r2SCAN+rVV10 predicts that PbHg5Cd12Se6S12 (Cm) has a cell volume of 1924 Å³ and a number of formula units Z of 2. DFT (PBEsol) gives TaVGa (Imma) a cell volume of 177.9 Å³, a number of formula units Z of 4 and a volume per atom of 14.83 Å³. r2SCAN meta-GGA predicts that GeV4Te4S4 (F-43m) has a cell volume of 1250 Å³ and a number of formula units Z of 4. r2SCAN+rVV10 predicts that Bi3SbS6 (Pc) has a cell volume of 536.2 Å³, a number of formula units Z of 2 and a volume per atom of 26.81 Å³. HSE12s+SOC predicts that Al5Bi3Se3 (Pmm2) has a cell volume of 329.6 Å³ and a number of atoms in the cell of 11. r2SCAN meta-GGA predicts that alpha-Li3BO3 has a cell volume of 240.5 Å³ and a number of formula units Z of 4. r2SCAN+rVV10 predicts that Zn3PF3 (I4mm) has a cell volume of 211.0 Å³ and a number of formula units Z of 2. r2SCAN+rVV10 gives W3Se2S4 (Cmcm) a cell volume (Z = 4) of 684.4 Å³. DFT (PBEsol) gives ZrSiC2 (P3m1) a cell volume (8 atoms) of 105.3 Å³. r2SCAN meta-GGA predicts that In3Te2S2 (P-1) has a cell volume (Z = 1) of 187.6 Å³. MEAM (force field) gives MnFe4Co4Ni (P4mm) a cell volume of 115.5 Å³, a number of formula units Z of 1 and a volume per atom of 11.55 Å³. optB88-vdW predicts that CdI2-type SiS2 (P-3m1) has a cell volume (3 atoms) of 56.48 Å³. r2SCAN meta-GGA gives Li2P2S6 (C2/m) a cell volume (20 atoms) of 425.0 Å³. PET-MAD-S 1.6 (machine-learned potential) gives Y3Sc3AsS5 (Cm) a cell volume of 479.2 Å³ and a number of formula units Z of 2. r2SCAN meta-GGA predicts that GaAsSe (Pnma) has a cell volume (24 atoms) of 621.4 Å³ and a volume per atom of 25.89 Å³. DFT (PBE) gives Cd2PbSe3 (I-4m2) a cell volume (12 atoms) of 396.6 Å³.